Calculated properties

PET-OMat-S (machine-learned potential) predicts that MgIr2Sn2 (#164) has a lowest zone-centre optic mode frequency (negative when imaginary) of 72.83 1/cm.
GAM gives Mg3NBi (Pm-3m) a lowest zone-centre optic mode frequency (negative when imaginary) of 121.7 1/cm.
r²SCAN gives Ce2PuHf3N6 (C2/m) a net magnetic moment μ of 0.0 μB/atom.
r2SCAN+rVV10 with HSE06 band edges predicts that Fm-3m Rh2P(100) on F-43m ZnTe(100) (remark: this method failed a lab check: a barrier's change between two metals on one substrate) has an electron barrier height of 1.83 eV and a hole barrier height of 0.20 eV.
r2SCAN+D3(BJ) gives Zr2SSeTe2 (P3m1) (+1.6% uniaxial strain along [11-20]) a lowest zone-centre optic mode frequency (negative when imaginary) of 20.07 1/cm.
r2SCAN+rVV10 shifted to the HSE06 gap predicts that C10H14CdN8O2 (#2) has an index of refraction at 589 nm for light polarized 29° from the c-axis of 1.57, a refractive index for 589 nm light polarised at an angle of 49° to the a-axis of 1.64 and a n(589 nm) at 16° from the b axis of 1.89.
r2SCAN+rVV10 gives VIrSi (#62) a net magnetic moment μ of 0.0 μB/atom.
r2SCAN+rVV10 with dielectric-dependent hybrid r2SCAN band edges predicts that a film of AgAlS2(110) on cubic ZnS(110) (remark: this method missed its lab check) has a VBM of AgAlS2 relative to ZnS of 0.26 eV and a CBM of AgAlS2 relative to ZnS of 0.10 eV.
optB86b-vdW predicts that PbSiGe6 (#82) (under biaxial strain of +2% in the (001) plane) has a V/N of 26 Å³ per atom.
r²SCAN predicts that CsLiSeO4 (#159) has a V/N of 18 Å³ per atom.
r2SCAN+SOC predicts that Ba2Ca3Sb4 (#14) has a r2SCAN+SOC band gap of 0.64 eV.
r2SCAN+rVV10 gives a (101)-oriented surface of LaGaTe2 (#11) a surface energy per unit area of 0.6 J/m2.